## C<sub>18</sub>H<sub>14</sub>F<sub>2</sub>N<sub>2</sub>Si (P-1)
r2SCAN+rVV10 results
cell volume V (74 atoms): 740.7 Å³

## CoPtPd2Si5 (P3m1)
r2SCAN+rVV10 results
unit-cell volume (Z = 1): 136.0 Å³
volume per atom: 15.12 Å³

## GdFe<sub>3</sub>(BO<sub>3</sub>)<sub>4</sub> (R32)
optB88-vdW results
unit cell volume (hexagonal axes): 610.8 Å³
number of atoms in the cell: 60
volume per atom: 10.18 Å³

## SrMgLa<sub>2</sub> (Pmm2)
PET-OMat-S (machine-learned potential) results
unit cell volume: 147.6 Å³
number of atoms in the cell: 4

## WMoSSe<sub>3</sub> (Cm)
DFT (LDA) results
unit cell volume: 225.7 Å³
number of formula units Z: 2

## Ti2GaN (P63/mmc)
PET-MAD-S 1.6 (machine-learned potential) results
cell volume: 103.6 Å³
number of atoms in the cell: 8

## RbTaCl<sub>6</sub> (C2/c)
rev-vdW-DF2 results
volume of the unit cell: 866.9 Å³
number of atoms in the cell: 32

## antifluorite Li<sub>2</sub>O
DFT (r2SCAN) results
conventional cell volume: 95.60 Å³
number of formula units Z: 4
volume per atom: 7.967 Å³

## tetragonal SrHfO<sub>3</sub> (I4/mcm)
DFT (PBEsol) results
unit cell volume: 270.1 Å³
number of atoms in the cell: 20
volume per atom: 13.50 Å³

## B<sub>6</sub>P (R-3m)
DFT (PBE) results
unit cell volume (hexagonal axes, Z = 6): 368.6 Å³

## BeZnS<sub>2</sub> (Pmc2<sub>1</sub>)
DFT (r2SCAN) results
volume of the conventional unit cell: 135.1 Å³
number of atoms in the cell: 8

## Ti<sub>3</sub>CN<sub>2</sub> (P-3m1)
DFT (PBEsol) results
volume of the unit cell (6 atoms): 56.96 Å³

## Ti<sub>4</sub>V<sub>3</sub>Mn<sub>5</sub> (Amm2)
DFT (r2SCAN) results
cell volume: 340.1 Å³
number of formula units Z: 2
volume per atom: 14.17 Å³

## YAgSe<sub>2</sub> (P-3m1)
r2SCAN+rVV10 results
unit cell volume: 94.76 Å³
number of atoms in the cell: 4

## Ge<sub>3</sub>Sn (P-6m2)
DFT (PBE) results
conventional cell volume: 217.1 Å³
number of formula units Z: 2

## In<sub>2</sub>Ga<sub>2</sub>N<sub>3</sub>As (Pmm2)
DFT (r2SCAN) results
unit cell volume: 127.0 Å³
number of atoms in the cell: 8
volume per atom: 15.88 Å³